First-principles data

Formula & Space group & Theory & Remark & Net magnetic moment [μB/formula unit] \\
\hline
VMnNi4O8 & Imm2, #44 & PBE+U & another spin order may be lower & 4.00 \\
RhGa2CuS5 & P21/m, #11 & r2SCAN+rVV10 & - & 0.00 \\
Ruddlesden-Popper barium orthoplumbate & I4/mmm, #139 & r2SCAN0 & - & 0.00 \\
Sn2MnBa3O9 & P-3m1, #164 & r2SCAN+U & - & 0.00 \\
PtCs3 & P63/mcm, #193 & r2SCAN+D3 & - & 0.00 \\
Pd12FeMn3 & P4/mmm, #123 & r2SCAN meta-GGA & - & 19.19 \\
Ti2TaN3 & Immm & DFT (PBE) & - & 0.00 \\
MoLiCs2F6 & Fm-3m, #225 & DFT-LDA & other calculations of this phase find no net moment & 3.0 \\
TiGe2O6 & P42/mnm, #136 & HSEsol & - & 0.00 \\
vacancy-ordered double perovskite caesium hafnium chloride & - & r2SCAN+rVV10 & - & 0.00 \\
PbAs2Te4 & C2/c & r2SCAN+rVV10 & - & 0.00 \\
Al2Ni8Mn & C2/m, #12 & r2SCAN meta-GGA & - & 6.83 \\